DFT results

| formula | symmetry | functional | remark | result |
|---|---|---|---|---|
| BaBiAlS4 | #11 | r2SCAN with spin–orbit coupling | - | undoped Seebeck coefficient (900 K) 450 μV/K |
| MgPtAu2O4 | #10 | HSE06 with spin–orbit coupling | - | undoped Seebeck coefficient (best conducting, 600 K) 301 μV/K; undoped Seebeck coefficient (best conducting, 900 K) 201 μV/K; undoped Seebeck coefficient (second, 600 K) 76 μV/K; undoped Seebeck coefficient (second, 900 K) 21 μV/K; undoped Seebeck coefficient (third, 600 K) -270 μV/K; undoped Seebeck coefficient (third, 900 K) -260 μV/K |
| HfAs2 (hafnium diarsenide) | #62 | r2SCAN with spin–orbit coupling | The undoped crystal's own electrons and holes change the coefficient by 10 μV/K or more up to 10²⁰ per cm³ at 300 K, up to 10²⁰ at 600 K and up to 10²¹ at 900 K, and the second set's often at heavier doping and lower temperature too. Those values, of which some even have their sign reversed, hang on the overlap, and on giving electrons and holes the same relaxation time. r2SCAN can close a real gap | undoped Seebeck coefficient (c, 300 K) -5 μV/K; undoped Seebeck coefficient (c, 600 K) 0 μV/K; undoped Seebeck coefficient (c, 900 K) 2 μV/K |
| MgNiO3 | #148 | r2SCAN+U with spin–orbit coupling | - | undoped Seebeck coefficient (a, 900 K) 63 μV/K; undoped Seebeck coefficient (c, 900 K) 69 μV/K |
| Zr2NiAs2 | #194 | r2SCAN with spin–orbit coupling | The undoped crystal's own electrons and holes change the coefficient by 10 μV/K or more up to 10²¹ per cm³ at 300 K, up to 10²¹ at 600 K and up to 10²¹ at 900 K, and the second set's often at heavier doping and lower temperature too. Those values, of which some even have their sign reversed, hang on the overlap, and on giving electrons and holes the same relaxation time. r2SCAN can close a real gap. HSE06 gives these bands no gap | undoped Seebeck coefficient (a, 300 K) -15 μV/K; undoped Seebeck coefficient (a, 600 K) -26 μV/K; undoped Seebeck coefficient (a, 900 K) -28 μV/K; undoped Seebeck coefficient (c, 300 K) -20 μV/K; undoped Seebeck coefficient (c, 600 K) -41 μV/K; undoped Seebeck coefficient (c, 900 K) -55 μV/K |
| Ge3Te2Se | P3m1 | HSE06 with spin–orbit coupling | - | undoped Seebeck coefficient (a, 300 K) 237 μV/K; undoped Seebeck coefficient (a, 600 K) 55 μV/K; undoped Seebeck coefficient (c, 600 K) -489 μV/K; undoped Seebeck coefficient (c, 900 K) -326 μV/K |
| PbPo (lead polonide) | #225 | r2SCAN with spin–orbit coupling | The undoped crystal's own electrons and holes change the coefficient by 10 μV/K or more up to 10¹⁹ per cm³ at 300 K, up to 10²⁰ at 600 K and up to 10²⁰ at 900 K, and the second set's often at heavier doping and lower temperature too. Those values hang on the overlap, and on giving electrons and holes the same relaxation time. r2SCAN can close a real gap. HSE06 gives these bands no gap | undoped Seebeck coefficient (300 K) 63 μV/K; undoped Seebeck coefficient (600 K) 51 μV/K; undoped Seebeck coefficient (900 K) 35 μV/K |
| Er2Mo2C3 | C2/m | r2SCAN with spin–orbit coupling | The undoped crystal's own electrons and holes change the coefficient by 10 μV/K or more up to 10²¹ per cm³ at 300 K, up to 10²¹ at 600 K and up to 10²¹ at 900 K, and the second set's often at heavier doping and lower temperature too. Those values, of which some even have their sign reversed, hang on the overlap, and on giving electrons and holes the same relaxation time. r2SCAN can close a real gap | undoped Seebeck coefficient (best conducting, 300 K) -2 μV/K; undoped Seebeck coefficient (best conducting, 600 K) -2 μV/K; undoped Seebeck coefficient (best conducting, 900 K) -2 μV/K; undoped Seebeck coefficient (second, 300 K) -12 μV/K; undoped Seebeck coefficient (second, 600 K) -19 μV/K; undoped Seebeck coefficient (second, 900 K) -20 μV/K |
| Cu2HfS3 | #11 | r2SCAN with spin–orbit coupling | The undoped crystal's own electrons and holes change the coefficient by 10 μV/K or more up to 10¹⁸ per cm³ at 600 K and up to 10¹⁹ at 900 K, and the second set's often at heavier doping and lower temperature too. Those values hang on the gap, and on giving electrons and holes the same relaxation time. r2SCAN usually makes a gap too narrow | undoped Seebeck coefficient (600 K) 51 μV/K |
| ZnMoN2 | P63/mmc | r2SCAN with spin–orbit coupling | The undoped crystal's own electrons and holes change the coefficient by 10 μV/K or more up to 10¹⁹ per cm³ at 600 K and up to 10¹⁹ at 900 K, and the second set's often at heavier doping and lower temperature too. Those values, of which some even have their sign reversed, hang on the gap, and on giving electrons and holes the same relaxation time. r2SCAN usually makes a gap too narrow. HSE06 gives these bands a gap of 0.98 eV | undoped Seebeck coefficient (300 K) -214 μV/K; undoped Seebeck coefficient (600 K) -146 μV/K; undoped Seebeck coefficient (900 K) -114 μV/K |
| K2AgSb | #63 | HSE06 with spin–orbit coupling | - | undoped Seebeck coefficient (a, 900 K) -638 μV/K; undoped Seebeck coefficient (b, 900 K) -372 μV/K; undoped Seebeck coefficient (c, 900 K) -834 μV/K |
| YGaTe3 | #40 | r2SCAN with spin–orbit coupling | The undoped crystal's own electrons and holes change the coefficient by 10 μV/K or more up to 10¹⁸ per cm³ at 600 K and up to 10¹⁹ at 900 K, and the second set's often at heavier doping and lower temperature too. Those values hang on the gap, and on giving electrons and holes the same relaxation time. r2SCAN usually makes a gap too narrow. HSE06 gives these bands a gap of 0.84 eV | undoped Seebeck coefficient (300 K) -110 μV/K; undoped Seebeck coefficient (600 K) -96 μV/K; undoped Seebeck coefficient (900 K) -95 μV/K |